Q: What does r²SCAN give for kesterite-type Cu₂GeSe₄Zn?
A: The isochoric heat capacity (50 K) is 68.8 J/(mol K), the isochoric heat capacity (100 K) is 134.4 J/(mol K), the isochoric heat capacity (200 K) is 178.4 J/(mol K), the isochoric heat capacity (298 K) is 189.6 J/(mol K), the isochoric heat capacity (600 K) is 196.8 J/(mol K) and the isochoric heat capacity (1000 K) is 198.4 J/(mol K).

Q: What does r²SCAN give for low-temperature monoclinic BaBiO₃ in P2₁/c?
A: The isochoric heat capacity (50 K) is 34.5 J/(mol K), the isochoric heat capacity (100 K) is 66.5 J/(mol K), the isochoric heat capacity (200 K) is 98.0 J/(mol K), the isochoric heat capacity (298 K) is 110.0 J/(mol K), the isochoric heat capacity (600 K) is 120.5 J/(mol K) and the isochoric heat capacity (1000 K) is 123.0 J/(mol K).